r²SCAN predicts that Ca2CuNiGe2 [P-4m2] has a heat of formation of -0.5 eV per atom.
vdW-DF-cx gives TiRhSi [Pnma] a heat of formation of -1.0 eV per atom.
r²SCAN gives MoWCr10 [Pmma] ((2,2) superlattice) (remark: doubtful: a missing or small moment may come from starting with too little spin, or none) a heat of formation of 0.3 eV per atom.
r²SCAN+rVV10 predicts that InGaTeO6 [P42nm] has a heat of formation of -1.7 eV per atom.
PET-OMat-S (machine-learned potential) gives CoPd2Ni3As3 [Amm2] a heat of formation of -0.3 eV per atom.
AM05 predicts that YAu [Cmcm] (remark: doubtful: it includes the strain energy of another functional's geometry) has a heat of formation of -0.9 eV per atom.
r²SCAN predicts that Nb2Pt2InAl [Pm] has a heat of formation of -0.7 eV per atom.
r²SCAN gives CaMg2Ga [P4/nmm] a heat of formation of -0.3 eV per atom.
r²SCAN predicts that AlB2-type VB2 [P6/mmm] has a heat of formation of -0.8 eV per atom. In the lab, VB2 (P6/mmm) shows a formation enthalpy of -203.9 kJ/mol (hexagonal).
GGA-PBEsol gives A15 Ti3Ir a heat of formation of -0.6 eV per atom.
r²SCAN predicts that RbBa2(N3)5 [P2/c] has a heat of formation of -0.2 eV per atom.
vdW-DF gives Mn5B2 [C2/c] (remark: doubtful: it includes the strain energy of another functional's geometry) a heat of formation of -0.2 eV per atom.
RPA@r²SCAN predicts that Ni2Ga2Pb [P-3m1] has a heat of formation of -0.1 eV per atom.
r²SCAN+rVV10 predicts that CuPuGeTe3 [P21/m] has a heat of formation of -0.6 eV per atom.
r²SCAN predicts that Ba6GaN [R-3] has a heat of formation of -0.3 eV per atom.
RPBE gives Ca4GdO(BO3)3 [Cm] a heat of formation of -2.8 eV per atom.
PET-OMAD-S+D3(BJ) (machine-learned potential) predicts that RbZnSbCl6 [P312] has a heat of formation of -1.3 eV per atom.
HSEsol predicts that Bi12TiO20 [I23] has a heat of formation of -1.4 eV per atom.
revTPSS predicts that Pd3Ag2Sb [Cmmm] (remark: doubtful: it includes the strain energy of another functional's geometry) has a heat of formation of -0.3 eV per atom.
r²SCAN predicts that LaY3 [P63/mmc] has a heat of formation of 0.0 eV per atom.
r²SCAN+rVV10 predicts that RbK2TlI4 [P2/m] has a heat of formation of -1.4 eV per atom.
PET-MAD-S 1.6 (machine-learned potential) gives Be2Ti [P6/mmm] a heat of formation of -0.2 eV per atom.
SCAN predicts that PdAuAg2Sn6 [P2] (remark: doubtful: it includes the strain energy of another functional's geometry) has a heat of formation of 0.0 eV per atom.
PET-OMat-S (machine-learned potential) predicts that Cr3Pt5 [P4/mmm] (remark: doubtful: it relaxed to a cell whose proportions differ from the given one's by over 8%) has a heat of formation of -0.2 eV per atom.